Calculated properties

compound  space group  case  functional  remark  result
BaLa5In6  P2/m  -  DFT-r2SCAN  -  mean atoms-in-molecules (AIM) basin volume for Ba 28.4 Å³; mean atoms-in-molecules (AIM) basin volume for La 26.9 Å³; mean atoms-in-molecules (AIM) basin volume for In 36.4 Å³
Rh2Co4AlGa5  I4/mmm  -  DFT-r2SCAN  -  lowest zone-centre optic mode frequency (negative when imaginary) 108.4 1/cm
vanadium monoxide  Pmmn  start: r²SCAN  G0W0@r2SCAN  -  Eg (G0W0/r2SCAN) 2.38 eV; spin-conserving Eg^dir (G0W0/r²SCAN) 2.57 eV; CBM exchange splitting ΔEex (G₀W₀/r²SCAN) 0.00 eV; quasiparticle spin splitting of the VB edge in r²SCAN-based G_0W_0 0.00 eV
Cu3Sc2(SeO3)6  P2_1/c  -  DFT-HSE06  -  calculated direct band gap 3.40 eV
Ir6Pt2B8IBr2  P-1  -  DFT-r2SCAN  -  density ρ 8.67 g/cm³; E_compound − E_competing phases 40 meV atom⁻¹; E_coh per atom 5.92 eV atom⁻¹; electronic density of states at the Fermi level N(EF) 0.09 per eV per atom
Cu2CdSiTe2Se2  Fmm2  -  r2SCAN+rVV10  -  effective mass of electrons 0.15 m_e
ScZrFeSi2  C2/m  -  DFT-r2SCAN  -  Fermi-level DOS projected onto Sc 3d orbitals (per eV per Sc atom) 0.82; Fermi-level DOS projected onto Zr 4d orbitals (per eV per Zr atom) 0.50; Fermi-level DOS projected onto Fe 3d orbitals (per eV per Fe atom) 0.65; Fermi-level DOS projected onto Si 3p orbitals (per eV per Si atom) 0.12
Al2HfO5  Cmcm  -  AK13  -  average high-frequency dielectric constant 3.175; direction-averaged n(0) 1.782
SiRu2O6  P-31m  -  DFT-HSE06  -  calculated electronic band gap 0.00 eV
Fe5Zn2Ga  I4/mmm  -  DFT-r2SCAN  -  iron 3d occupation number per atom 6.8; occupied Fe 3d band center relative to the Fermi level -2.70 eV; zinc 3d occupation number per atom 9.9; occupied Zn 3d band center relative to the Fermi level -7.66 eV; gallium 4s occupation number per atom 1.3; occupied Ga 4s band center relative to the Fermi level -7.54 eV
Rb3Tl3CoBr8  R-3m  -  DFT-HSE06  -  calculated electronic band gap 3.49 eV
bismuth diselenide  C2/m  -  r2SCAN+rVV10  -  highest lattice vibrational frequency 264 1/cm; average phonon frequency ⟨ω⟩ 111 1/cm; Debye temp. (from avg. phonon frequency) 214 K; width of the largest phonon bandgap 55 1/cm; zero-point energy (ZPE) 20.7 meV atom⁻¹; heat capacity per unit mass at constant volume and 298 K 0.198 J/g·K
ScAuP2  P4/nmm  -  DFT-r2SCAN  -  mean atoms-in-molecules (AIM) basin volume for Sc 10.6 Å³; mean atoms-in-molecules (AIM) basin volume for Au 17.7 Å³; mean atoms-in-molecules (AIM) basin volume for P 20.1 Å³
Ba8Pt3Cu  R-3m  -  r2SCAN+rVV10  -  average partial charge on barium by Bader partitioning 0.84 e; average partial charge on platinum by Bader partitioning -1.79 e; average partial charge on copper by Bader partitioning -1.35 e
Ta4AlC3 (0001) on top of Mg2Ge (111)  -  -  r2SCAN+rVV10 with HSE06 band edges  this method failed a lab check: a barrier's change between two metals on one substrate  Ec − EF at the interface -0.18 eV; EF − Ev at the interface 0.60 eV
film of amorphous Si0.8Sc0.2O1.9 on GaN  -  -  r2SCAN with hybrid band edges  a learned potential made the glass; this method failed a lab check: barrier for electrons  conduction band offset (insulator relative to the semiconductor) 4.16 eV